Computed values

## YPdPtSn (No. 216), Mössbauer signal from 119Sn nuclei
DFT-r2SCAN results
isomer shift at Sn nuclei (CaSnO3 or SnO2 standard): 1.60 mm/s
Sn quadrupole splitting: 0.00 mm/s

## CsK2CeBr8 (No. 10)
r2SCAN+rVV10 results
average Bader charge of Cs: 0.87 e
average Bader charge of K: 0.86 e
average Bader charge of Ce: 2.03 e
average Bader charge of Br: -0.58 e

## K3CaNi2F9 (No. 164)
r2SCAN+U results
average Bader charge of K: 0.90 e
average Bader charge of Ca: 1.65 e
average Bader charge of Ni: 1.49 e
average Bader charge of F: -0.81 e

## a-Ni-Ta-B (30 at.% Ta and 5 at.% B, balance Ni)
DFT-r2SCAN results
remark: a learned potential made the glass; some cells are partly ordered
phonon heat capacity Cv(500 K) in the harmonic approximation: 0.260 J/(g K)
phonon heat capacity Cv(600 K) in the harmonic approximation: 0.262 J/(g K)

## Ba4Nb4O11 (P4/mmm)
r2SCAN+DMFT at 600 K, paramagnetic results
DMFT mass enhancement: 1.24
DMFT local moment μ_loc (instantaneous): 1.568 μB
paramagnetic DMFT band gap: 0.0 eV

## Ti6AlAs2 (No. 189)
DFT-r2SCAN results
principal EFG component Vzz at the Al site: -1.20 ×10²¹ V/m²
(Vxx − Vyy)/Vzz at the Al site: 0.00
modulus of the aluminum nuclear quadrupole coupling e²Qq/h: 4.27 MHz
highest Al NQR frequency: 1.28 MHz
principal EFG component Vzz at the As site: 3.65 ×10²¹ V/m²
(Vxx − Vyy)/Vzz at the As site: 0.00

## La2CrSbO7 (No. 74)
r2SCAN+U results
ΔE_hull: 30 meV per atom
density ρ: 6.39 g/cm^3
ΔEf with SOC: -2.882 eV/atom

## melt-quenched amorphous Se-Sb-As (24 at.% Sb and 18 at.% As, balance Se)
r2SCAN+rVV10 results
remark: a learned potential made the glass
average Z*(As): 1.64 e
average Z*(Sb): 2.94 e
average Z*(Se): -1.73 e

## ZrRh2Au (No. 123), lattice fixed to that of ZrRh2Cu
DFT-PBEsol results
wavenumber of the lowest-lying optical phonon at the Brillouin zone centre (negative if imaginary): 151.0 cm^-1

## TiAuZn (No. 187)
DFT-r2SCAN results
ε2^inter(3 eV): 8.3
ε2^inter(5 eV): 8.5

## orthorhombic Zr3N4, sulfur-for-nitrogen substitution, 4c site (0.36, 0.25, 0.48)
r2SCAN with HSE06 band edges results
remark: further charges may be stable
charge-state transition level (1+/0) under the CBM: 0.01 eV

## CrNiPd3 (No. 15)
DFT-r2SCAN results
average Bader charge of Cr: 0.99 e
average Bader charge of Ni: 0.18 e
average Bader charge of Pd: -0.39 e

## Sc3WO7 (No. 20), (011) surface plane, terminated by 3 O over 2 O, from the bulk band edges
r2SCAN+U results
conduction band minimum below the vacuum level: 3.69 eV

## Ni9Al3C (No. 123)
DFT-r2SCAN results
volume-normalised absorption cross-section of a small spherical particle in water over 400–700 nm: 21 μm²/μm³
volume-normalised absorption cross-section of a small spherical particle in water over 700–1350 nm: 3.6 μm²/μm³

## Ba2(TeO2)(TeO3) (Pm)
DFT-r2SCAN results
frequency of the strongest IR mode: 631 cm^-1
maximum IR mode intensity: 987 km/mol
summed IR intensity ΣI_IR: 4428 km/mol
highest LO frequency of the IR-active modes: 749 cm^-1

## NaLiZnSnSe4 (No. 7), lattice fixed to that of NaLiZnGeSe4
DFT (LDA) results
computed Eg: 1.42 eV

## La3Rh2(CN)2N (No. 139)
DFT-r2SCAN results
G: 75.4 GPa
elastic modulus: 197 GPa
Poisson's ratio ν: 0.31
density ρ: 7.85 g/cm^3
K: 168 GPa
universal anisotropy index (5G_V/GR + KV/KR − 6): 1.2

## AlTiN2 (No. 123), double counting: fixed, bands: pbesol, kelvin: 600
PBEsol+DMFT at 600 K with a fixed double counting results
magnetic-ion share of the DMFT DOS at the gap edge where that share is smaller (0 if gapless or if a wide band sets the gap): 0.00 %

## YRu2GeSi (No. 107)
DFT-r2SCAN results
mean ε2 over 800–2500 nm (interband only, no Drude term): 22

## In2SeS2 (No. 109), valence-band holes
HSE06+SOC results
absolute Seebeck coefficient S(T = 600 K) at doping level N = 1e+18 cm⁻³: 726 μV K⁻¹
absolute Seebeck coefficient S(T = 600 K) at doping level N = 1e+19 cm⁻³: 529 μV K⁻¹
absolute Seebeck coefficient S(T = 600 K) at doping level N = 1e+20 cm⁻³: 335 μV K⁻¹
absolute Seebeck coefficient S(T = 600 K) at doping level N = 1e+21 cm⁻³: 162 μV K⁻¹

## Bi4SnSe7 (No. 164)
r2SCAN+rVV10 results
E_f: -0.44 eV/atom

## Ru2TiSi (No. 225), valence-band holes
r2SCAN+SOC results
remark: The undoped crystal's own electrons and holes change the coefficient by 10 μV/K or more up to 10¹⁹ per cm³ at 300 K, up to 10¹⁹ at 600 K and up to 10²⁰ at 900 K, and the second set's often at heavier doping and lower temperature too. Those values hang on the gap, and on giving electrons and holes the same relaxation time. HSE06 gives these bands a gap of 0.71 eV
absolute Seebeck coefficient S(T = 300 K) at doping level N = 1e+18 cm⁻³: 90 μV K⁻¹
absolute Seebeck coefficient S(T = 300 K) at doping level N = 1e+19 cm⁻³: 178 μV K⁻¹
absolute Seebeck coefficient S(T = 300 K) at doping level N = 1e+20 cm⁻³: 74 μV K⁻¹

## Sc3RuAl3Sn2 (No. 189)
DFT-PBEsol results
remark: without LO-TO splitting
highest optical phonon frequency at Γ: 374 cm^-1

## Ta2MoRh (P4/mmm)
DFT-r2SCAN results
ħω_p: 5.10 eV
r.m.s. Fermi speed: 5.04 ×10⁵ m/s
product of electrical resistivity ρ and carrier mean free path λ: 10.1 ×10⁻¹⁶ Ω m²
lowest plasma frequency ωp: 4.92 eV
largest intraband plasma frequency: 5.19 eV
ρλ product along the best axis: 9.57 ×10⁻¹⁶ Ω m²